| Compound | Space group | Functional | Result |
|---|---|---|---|
| defect chalcopyrite cadmium gallium selenide | I-4 | PET-MAD-S 1.6 (machine-learned potential) | conventional cell volume (Z = 2) 365.4 Å³ |
| Au3Zr5 | P63/mcm | r2SCAN | conventional cell volume (Z = 2) 333.1 Å³; volume per atom 20.82 Å³ |
| Cd4S3Se | R-3m | PET-MAD-S 1.6 (machine-learned potential) | conventional cell volume (hexagonal axes) 500.5 Å³; number of formula units Z 3 |
| NiNbBaLi2Na3As4 | P1 | r2SCAN | conventional cell volume (Z = 1) 262.4 Å³ |
| B2 FeCo | - | PBEsol | conventional cell volume (Z = 1) 22.19 Å³ |
| KAg2PS4 | I-42m | r2SCAN+rVV10 | conventional cell volume 353.0 Å³; number of atoms in the cell 16 |
| MnAlSn | Pnma | r2SCAN | conventional cell volume (Z = 4) 183.3 Å³ |
| Co2SrO3 | Cmmm | PBEsol | conventional cell volume (Z = 2) 152.8 Å³ |
| Zn5Co | R32 | SevenNet-l3i5 (machine-learned potential) | conventional cell volume (hexagonal axes, 18 atoms) 246.0 Å³ |
| ordered Zn0.5Cd0.5Ga0.5Al1.5O4 | R3m | r2SCAN | conventional cell volume (hexagonal axes, 42 atoms) 428.5 Å³ |
| Bi2InLiCs2 | Ibam | PBE | conventional cell volume 973.7 Å³; number of atoms in the cell 24 |
| AlAg | R-3m | PW91 | conventional cell volume (hexagonal axes, 12 atoms) 205.6 Å³; volume per atom 17.13 Å³ |
| FeCa4O5 | Cm | r2SCAN+U | conventional cell volume 518.8 Å³; number of atoms in the cell 40; volume per atom 12.97 Å³ |
| GaSc2P | R-3m | r2SCAN | conventional cell volume (hexagonal axes) 241.5 Å³; number of atoms in the cell 12 |
| AgRb3H4 | Imm2 | PBEsol | conventional cell volume (16 atoms) 341.9 Å³ |
| Zn2CdMgSeS3 | Cm | CAM-B3LYP | conventional cell volume 364.1 Å³; number of formula units Z 2 |